Calculated properties

RhUGe$_{2}$ (space group Immm) was studied in DFT (r2SCAN), where its cell volume (32 atoms) equals 614.4 Å³ and its volume per atom equals 19.20 Å³. Within DFT (PBEsol), HgLi$_{2}$Br$_{4}$ (space group P$\bar{4}$2m) is found to have a cell volume of 198.0 Å³ and a number of atoms in the cell of 7. LuTaS4 (space group P2/m) was studied in rVV10, where its cell volume (6 atoms) equals 135.6 Å³. B2 W$_{0.5}$Mo$_{0.5}$ was studied in optB88-vdW, where its cell volume (2 atoms) equals 31.98 Å³ and its volume per atom equals 15.99 Å³. Within r²SCAN+rVV10, C$_{10}$H$_{10}$BaO$_{8}$S$_{2}$ (space group C2/c) is found to have a cell volume (Z = 4) of 1283 Å³. Within DFT (PBEsol), manganese chromite (space group F$\bar{4}$3m) is found to have a cell volume (Z = 8) of 584.3 Å³ and a volume per atom of 10.43 Å³. Within MS2, PbSrBa$_{2}$Te$_{4}$ (space group P2/m) is found to have a cell volume (8 atoms) of 316.3 Å³. CdZnPd$_{2}$Ni$_{2}$Sc$_{2}$ (space group P$\bar{4}$m2) was studied in MACE-MPA-0 (machine-learned potential), where its cell volume equals 127.1 Å³ and its number of atoms in the cell equals 8. Within r²SCAN+U, W$_{2}$V$_{3}$Fe$_{3}$Li$_{4}$O$_{16}$ (space group P1) is found to have a cell volume of 294.6 Å³ and a number of formula units Z of 1. Within DFT (r2SCAN), YNi3ZnAl (space group P-62m) is found to have a cell volume of 262.6 Å³ and a number of atoms in the cell of 18. CoNi3Cu2 (space group Pmn21) was studied in DFT (PBEsol), where its cell volume (Z = 2) equals 128.3 Å³. In$_{8}$N$_{7}$Sb (space group P$\bar{4}$m2) was studied in DFT (PBEsol), where its cell volume (16 atoms) equals 275.8 Å³. In$_{2}$NAs (space group P$\bar{4}$m2) was studied in PET-OMAD-S (machine-learned potential), where its cell volume equals 168.6 Å³ and its number of atoms in the cell equals 8. Within r²SCAN+rVV10, SnCl3 (space group R-3) is found to have a cell volume (hexagonal axes, Z = 6) of 641.3 Å³. NbAuS$_{2}$ (space group P6$_{3}$/mmc) was studied in DFT (r2SCAN), where its cell volume (8 atoms) equals 150.3 Å³ and its volume per atom equals 18.79 Å³. wurtzite GaN (space group P63mc) was studied in DFT (LDA), where its cell volume (4 atoms) equals 44.69 Å³.